Calculated properties

HSE06 + spin-orbit coupling gives holes in phosphorus oxynitride (space group Cc) a Seebeck coefficient at 900 K and a carrier concentration of 1e+18 cm⁻³ of 761 μV/K, a Seebeck coefficient at 900 K and a carrier concentration of 1e+19 cm⁻³ of 562 μV/K, a Seebeck coefficient at 900 K and a carrier concentration of 1e+20 cm⁻³ of 367 μV/K and a Seebeck coefficient at 900 K and a carrier concentration of 1e+21 cm⁻³ of 188 μV/K.
r2SCAN+rVV10 gives orthorhombic SrZrO3 (001) on Ta (110) (remark: it rests on a soft mode; an idealized interface; this method failed its lab check) a relaxed-ion interfacial 1/C of -0.5 m²/F and an extra SiO₂-equivalent thickness with electronic and lattice screening of -0.2 Å.
r2SCAN+rVV10 predicts that La4SeS3 (space group Cmmm) has a (ρλ)_max (worst transport axis) of 20.9 ×10⁻¹⁶ Ω m².
DFT-HSE06 gives scheelite-type zirconium germanate a calculated direct gap Eg^dir of 5.93 eV.